Simulation summary

CoPO4 (Pc)
functional: r2SCAN+U
energy above hull: 74 meV/atom
density: 2.97 g/cm³

KNp(SO₄)₂ (P-1)
functional: r²SCAN
hole mass (at 6° from [101]): 45 m_e

SiP (R-3m), two-dimensional crystal, layer count 3
functional: mTASK
surface electron affinity: 3.63 eV

InAlS₃ (Cmc2₁), hole transport
functional: HSE06 + SOC
Seebeck coefficient at 900 K (doping 1e+18 per cm³): 750 μV/K
Seebeck coefficient at 900 K (doping 1e+19 per cm³): 552 μV/K
Seebeck coefficient at 900 K (doping 1e+20 per cm³): 355 μV/K
Seebeck coefficient at 900 K (doping 1e+21 per cm³): 168 μV/K